First-principles data

According to r²SCAN+rVV10, In3SbAsP (Cm) has a net moment of 0.00 μB/formula unit. According to TASK, KMnBiCl6 (P312) (remark: another spin order may be lower) has a net moment of 5.00 μB/formula unit.